Simulation summary

Compound & Symmetry & Method & Result \\
\hline
IrO3 & P42/mnm & r²SCAN+rVV10 & unit cell volume 182.4 Å³; number of atoms in the cell 16; volume per atom 11.40 Å³ \\
AgLa2Mg4Pt & Amm2 & N12 & unit-cell volume 383.6 Å³; number of atoms in the cell 16 \\
B6Ba7O18Pt & R-3 & r²SCAN & volume of the unit cell (hexagonal axes, 96 atoms) 1410 Å³; volume per atom 14.69 Å³ \\
GaIn3Sb4 & R3m & PBEsol & cell volume V (hexagonal axes) 795.4 Å³; number of formula units Z 3; volume per atom 33.14 Å³ \\